First-principles data

## In5LaSr4 in P4/mmm, no. 123
r2SCAN meta-GGA results
bulk modulus B: 34 GPa

## Zr2CN in Pmmn, no. 59, constrained to the Nb2CN lattice
DFT (PBEsol) results
intrinsic resistivity at 300 K: 7.8 μΩ-cm

## a-Si-Sr-O-N (cation ratio Si:Sr = 60:40, N/(N+O) = 0.37)
HSE06 hybrid DFT results
remark: a learned potential made the glass
theoretical electronic band gap taking tail states into account: 3.960 eV

## Sr3SeS2 in P-3m1, no. 164, 300 K
r2SCAN+rVV10 results
heat-carrier mean free path (median): 33 nm
κ-weighted median phonon speed: 2.3 km/s
median τ of heat-carrying phonons: 13 ps

## Hf2Co3Ni4 in C2/m
DFT-LDA results
magnetization M: 0.25 μB per atom

## TiZrGe in I4/mmm, no. 139
r2SCAN meta-GGA results
volume scaling exponent of the magnetic moment: 1.00
bulk modulus of elasticity: 131 GPa

## Pt3Ge2Si2 in P-1, no. 2, substitutional In on the Ge site (InGe), sublattice concentration 1/10
DFT (PBEsol) results
electronic density of states near the Fermi level (within about 0.4 eV): 0.315 states/eV per atom

## Fe2YO5 in Pbam, no. 55
r2SCANh results
volume per atom: 10.8 A^3/atom